First-principles data

formula  space group  case  functional  remark  result
SiSe2  I-42d  interstitial Si  r²SCAN+rVV10 with HSE06 band edges  -  transition level (+2/0) above Ev 1.39 eV; transition level (+2/0) below Ec 1.89 eV; acceptor ionization energy (0/-1) 1.76 eV; acceptor level (0/-1) below Ec 1.52 eV; double acceptor level (-1/-2) above Ev 2.36 eV; double acceptor level (-1/-2) below Ec 0.92 eV
rhombohedral MgCdTe2  R3m  Cd_i  r²SCAN+rVV10 with HSE06 band edges  further charges may be stable  double donor level (+2/+1) above Ev 1.56 eV; double donor level (+2/+1) below Ec 0.66 eV; donor level (+1/0) above Ev 1.73 eV; donor ionization energy (+1/0) 0.49 eV
trigonal BaMg2Bi2  P-3m1  Fe_Mg  DFT-HSE06  -  acceptor ionization energy (0/-1) 1.04 eV; acceptor level (0/-1) below Ec 0.08 eV
BaCa(CO3)2  P321  interstitial Ca  r²SCAN with HSE06 band edges  further charges may be stable  transition level (+2/0) above Ev 3.71 eV; transition level (+2/0) below Ec 2.38 eV
orthorhombic TlLaGeSe4  Pbca  substitutional vanadium impurity at the Ge site  r²SCAN+rVV10 with HSE06 band edges  -  donor level (+1/0) above Ev 0.88 eV; donor ionization energy (+1/0) 1.11 eV; acceptor ionization energy (0/-1) 1.17 eV; acceptor level (0/-1) below Ec 0.82 eV
trigonal Te  P3121  Li_i  r²SCAN+rVV10 with HSE06 band edges  -  donor level (+1/0) above Ev 0.60 eV; donor ionization energy (+1/0) 0.00 eV
tetragonal Sc2WO6  P42/mnm  W_i  DFT-HSE06  further charges may be stable  donor level (+1/0) above Ev 3.38 eV
orthorhombic Sb2Se3  Pnma  Sb on Se's site, site 4c at 0.37 0.25 0.55  r²SCAN+rVV10 with HSE06 band edges  -  transition level (+1/-1) above Ev 0.73 eV; transition level (+1/-1) below Ec 0.68 eV
cubic MgO2  -  F_O  DD-RSH-CAM  -  acceptor ionization energy (0/-1) 4.61 eV; acceptor level (0/-1) below Ec 4.67 eV
orthorhombic HfO2  Pca21  La_Hf–Y_Hf complex  DFT-r2SCAN  the host may rearrange around La_Hf–Y_Hf(+2); the host may rearrange around La_Hf–Y_Hf(+1)  double donor level (+2/+1) above Ev -0.16 eV
monoclinic InGaZnO4  P2/m  N_O, an ordered alloy  PBE0  N_O(+4) may not be converged  transition level (+4/0) above Ev 1.43 eV
hexagonal La3CuGeS7  P63  Sb_Ge  r²SCAN with HSE06 band edges  -  donor level (+1/0) above Ev 1.59 eV; donor ionization energy (+1/0) 1.12 eV; acceptor ionization energy (0/-1) 1.75 eV; acceptor level (0/-1) below Ec 0.96 eV
wurtzite ZnSe  P63mc  F on Se's site  r²SCAN with HSE06 band edges  -  transition level (+1/-1) above Ev 1.91 eV; transition level (+1/-1) below Ec 0.54 eV
Cu2BeSiTe4  I-42m  Si on Be's site  r²SCAN+rVV10 with HSE06 band edges  -  double donor level (+2/+1) above Ev 0.17 eV; double donor level (+2/+1) below Ec 0.65 eV; donor level (+1/0) above Ev 0.30 eV; donor ionization energy (+1/0) 0.52 eV
orthorhombic RbI3  Pnma  V_I, site 4c at 0.34 0.25 0.35  r²SCAN+rVV10 with HSE06 band edges  From another starting structure this defect rearranged the whole cell, so a lower form exists, its energies are upper limits, and its levels may be wrong  donor level (+1/0) above Ev 0.98 eV; donor ionization energy (+1/0) 1.60 eV; acceptor ionization energy (0/-1) 1.28 eV; acceptor level (0/-1) below Ec 1.30 eV
Li2HfO3  C2/c  Nd on Li's site, site 4e at 0 0.24 0.25  r²SCAN with HSE06 band edges  4f levels left out  double acceptor level (-1/-2) above Ev 5.67 eV; double acceptor level (-1/-2) below Ec 0.35 eV; triple acceptor level (-2/-3) above Ev 5.93 eV; triple acceptor level (-2/-3) below Ec 0.08 eV
PbFCl-type YSF  -  V_S  r²SCAN with HSE06 band edges  further charges may be stable  double donor level (+2/+1) above Ev 2.06 eV; double donor level (+2/+1) below Ec 0.22 eV
monoclinic AgInW2O8  P2/c  Nb_W  DFT-HSE06  further charges may be stable  acceptor ionization energy (0/-1) 0.68 eV; acceptor level (0/-1) below Ec 2.84 eV
monoclinic BaAs2O6  C2/c  Cr_As, site 4e at 0 0.69 0.25  DFT-HSE06  -  donor level (+1/0) above Ev 1.20 eV; donor ionization energy (+1/0) 3.80 eV; acceptor ionization energy (0/-1) 2.92 eV; acceptor level (0/-1) below Ec 2.08 eV; double acceptor level (-1/-2) above Ev 3.46 eV; double acceptor level (-1/-2) below Ec 1.54 eV
cubic Mg6TiO8  Fm-3m  Li_Mg  DFT-HSE06  further charges may be stable  acceptor ionization energy (0/-1) 0.64 eV; acceptor level (0/-1) below Ec 4.83 eV
triclinic K2Au2SnS4  P-1  N_S, site 2i at 0.28 0.41 0.78  DFT-HSE06  -  donor level (+1/0) above Ev 0.15 eV; donor ionization energy (+1/0) 2.52 eV; acceptor ionization energy (0/-1) 1.59 eV; acceptor level (0/-1) below Ec 1.08 eV
BaGeTeO6  P-6c2  O vacancy  DFT-HSE06  further charges may be stable  double donor level (+2/+1) above Ev 2.24 eV; double donor level (+2/+1) below Ec 2.71 eV; donor level (+1/0) above Ev 2.32 eV; donor ionization energy (+1/0) 2.63 eV
chalcopyrite CdSnAs2  I-42d  O on As's site  DFT-HSE06  -  donor level (+1/0) above Ev 0.28 eV; donor ionization energy (+1/0) 0.00 eV
half-Heusler YNiSb  -  Ge_Sb  r²SCAN with HSE06 band edges  -  acceptor ionization energy (0/-1) 0.02 eV; acceptor level (0/-1) below Ec 0.42 eV
KCuZrS3  Cmcm  F on S's site, site 8f at 0 0.38 0.55  DFT-HSE06  further charges may be stable  donor level (+1/0) above Ev 1.47 eV; donor ionization energy (+1/0) 0.01 eV
4H-SiC  P63mc  Ga_Si–Si_C complex  DFT-r2SCAN  Ga_Si–Si_C can rearrange into a lower defect  acceptor ionization energy (0/-1) 1.08 eV
rhombohedral Ga3AlO6  R-3  Al_i  DFT-HSE06  further charges may be stable  triple donor level (+3/+2) above Ev 5.07 eV; triple donor level (+3/+2) below Ec 0.22 eV; double donor level (+2/+1) above Ev 5.19 eV; double donor level (+2/+1) below Ec 0.10 eV; donor level (+1/0) above Ev 5.27 eV; donor ionization energy (+1/0) 0.02 eV
chalcopyrite InGaP2  -  Mn_Ga  r²SCAN with HSE06 band edges  further charges may be stable  acceptor ionization energy (0/-1) 0.68 eV; acceptor level (0/-1) below Ec 1.29 eV
Cu2CdSnTe2S2  Fmm2  Er on Cd's site  DFT-HSE06  4f levels left out  donor level (+1/0) above Ev 0.56 eV; donor ionization energy (+1/0) 0.00 eV
tetragonal Cd2SnGeP4  I-4  O_P  r²SCAN with HSE06 band edges  further charges may be stable  transition level (+1/-1) above Ev 0.86 eV; transition level (+1/-1) below Ec 0.54 eV
rhombohedral K3(CO3)F  R-3c  F_O  DFT-HSE06  -  donor level (+1/0) above Ev 3.08 eV; donor ionization energy (+1/0) 2.79 eV; acceptor ionization energy (0/-1) 3.63 eV; acceptor level (0/-1) below Ec 2.24 eV
monoclinic BaHf(PO4)2  C2/m  N_O, site 8j at 0.03 0.26 0.31  r²SCAN with HSE06 band edges  -  donor level (+1/0) above Ev 1.39 eV; donor ionization energy (+1/0) 5.44 eV; acceptor ionization energy (0/-1) 2.52 eV; acceptor level (0/-1) below Ec 4.30 eV